formula	symmetry	functional	αV/3 (300 K, full QHA, HSE06) [ppm/K]
Mg4N6O6Si6Te	P-43m	fully quasi-harmonic phonons in HSE06 (with r²SCAN's k-mesh correction)	3.7